Calculated properties

Mn<sub>2</sub>Pd<sub>5</sub>O<sub>12</sub> [P2/m, #10]; r2SCAN+U; cell volume: 245.3 Å³; number of atoms in the cell: 19; volume per atom: 12.91 Å³
TiRhPtAu [I-4m2]; PET-MAD-S 1.6 (machine-learned potential); cell volume (Z = 2): 122.6 Å³; volume per atom: 15.32 Å³
Tl3SbO3 [P-3]; r2SCAN+rVV10; cell volume: 308.7 Å³; number of formula units Z: 2
In<sub>2</sub>GaAlSb<sub>4</sub> [R3m, #160]; DFT-LDA; cell volume (hexagonal axes, 24 atoms): 741.0 Å³
Mn<sub>3</sub>NiAl<sub>4</sub> [Fmmm, #69]; DFT (PBEsol); cell volume: 788.3 Å³; number of formula units Z: 8
WMoS2Se2 [P-6m2]; r2SCAN+rVV10; cell volume (6 atoms): 115.9 Å³
CdCuO2 [R3m]; optB86b-vdW; cell volume (hexagonal axes): 165.6 Å³; number of formula units Z: 3; volume per atom: 13.80 Å³
Ba5Mg4Au4 [I4/m]; r2SCAN meta-GGA; cell volume: 800.3 Å³; number of formula units Z: 2
MoPd<sub>3</sub> [Pmmn, #59]; r2SCAN meta-GGA; cell volume: 118.6 Å³; number of atoms in the cell: 8
NdThGeTaO<sub>8</sub> [I-4, #82]; r2SCAN meta-GGA; cell volume (Z = 2): 315.6 Å³
InGa<sub>3</sub>AlP<sub>5</sub> [Cm, #8]; DFT-LDA; cell volume (20 atoms): 414.5 Å³
LaCoGe [P4/nmm, #129]; r2SCAN meta-GGA; cell volume: 127.0 Å³; number of formula units Z: 2
Ta<sub>5</sub>NbS<sub>4</sub> [Cmmm, #65]; r2SCAN+D3(BJ); cell volume: 343.1 Å³; number of formula units Z: 2
Sc<sub>4</sub>Ga<sub>3</sub>Si [Pmm2, #25]; r2SCAN meta-GGA; cell volume (8 atoms): 155.6 Å³
BAlAsSb [Pmm2, #25]; DFT (PBE); cell volume: 84.93 Å³; number of formula units Z: 1; volume per atom: 21.23 Å³
PdSe (palladium monoselenide) [P4<sub>2</sub>/mbc, #135]; OFR2; cell volume: 946.1 Å³; number of formula units Z: 24
ScZr<sub>2</sub>Ga [P4/mmm, #123]; r2SCAN meta-GGA; cell volume: 81.84 Å³; number of formula units Z: 1; volume per atom: 20.46 Å³
Bi<sub>2</sub>Sb<sub>4</sub>Se<sub>6</sub>Te<sub>3</sub> [C2/m, #12]; DFT-LDA; cell volume: 837.3 Å³; number of atoms in the cell: 30
Ir<sub>2</sub>CdAl [P4/mmm, #123]; vdW-DF3-opt2; cell volume: 60.39 Å³; number of formula units Z: 1; volume per atom: 15.10 Å³
Hf<sub>15</sub>MoC<sub>16</sub> [Im-3m, #229]; r2SCAN meta-GGA; cell volume (Z = 2): 788.5 Å³
Sc<sub>5</sub>P<sub>4</sub>Se [I4/m, #87]; PET-OMat-S (machine-learned potential); cell volume: 382.5 Å³; number of atoms in the cell: 20
Ti<sub>4</sub>CO [P2/m, #10]; rev-vdW-DF2; cell volume (6 atoms): 74.96 Å³
BeGa<sub>2</sub>SiN<sub>4</sub> [Pc, #7]; r2SCAN meta-GGA; cell volume: 311.7 Å³; number of formula units Z: 4; volume per atom: 9.740 Å³
PbSi7C2Ge6 [Imm2]; DFT (PBEsol); cell volume: 592.8 Å³; number of atoms in the cell: 32; volume per atom: 18.52 Å³
CdZnSSe [P3m1, #156]; r2SCAN meta-GGA; cell volume: 191.2 Å³; number of atoms in the cell: 8; volume per atom: 23.90 Å³
Gd2S3-type scandium sesquioxide; HSE06 hybrid DFT; cell volume: 206.2 Å³; number of atoms in the cell: 20
arsenopyrite-type cobalt diantimonide; r2SCAN+rVV10; cell volume: 238.0 Å³; number of formula units Z: 4
In<sub>4</sub>Ga<sub>4</sub>P<sub>5</sub>As<sub>3</sub> [Cm, #8]; SevenNet-l3i5 (machine-learned potential); cell volume: 788.9 Å³; number of formula units Z: 2
ScHfSn [P63/mmc]; r2SCAN meta-GGA; cell volume (Z = 2): 129.7 Å³
Sc<sub>3</sub>GeO [Pm-3m, #221]; vdW-DF3-opt2; cell volume: 79.87 Å³; number of formula units Z: 1; volume per atom: 15.97 Å³
alpha-bismuth iron oxide; revTPSS; cell volume (hexagonal axes): 368.7 Å³; number of atoms in the cell: 30
Ag<sub>5</sub>Te<sub>2</sub>Se [C2/c, #15]; r2SCAN meta-GGA; cell volume: 838.4 Å³; number of atoms in the cell: 32